| formula | space group | case | method | remark | surface energy γ [J m⁻²] |
|---|---|---|---|---|---|
| Ag$_{4}$PtSr | No. 187 | (30$\bar{3}$1) surface | DFT (PBEsol) | - | 1.04 |
| AmCl$_{3}$ (americium(III) chloride) | No. 176 | (10$\bar{1}$0) surface, 12.7 Å slab | DFT (r2SCAN) | doubtful: it includes the strain energy of another functional's geometry | 0.02 |